Simulation summary

[PBE] hexagonal GeO2 (space group P6_3/mmc): volume of the conventional unit cell = 256.6 Å³, number of atoms in the cell = 12, volume per atom = 21.38 Å³
[r2SCAN] Cr8MnNi3 (space group C2/m): volume of the conventional unit cell (Z = 4) = 596.2 Å³
[r2SCAN] NpAl4 (space group Imma): volume of the conventional unit cell = 379.4 Å³, number of atoms in the cell = 20, volume per atom = 18.97 Å³
[MACE-MPA-0+D3(BJ) (machine-learned potential)] monoclinic LaHO2 (space group P2_1/m): volume of the conventional unit cell (Z = 2) = 107.2 Å³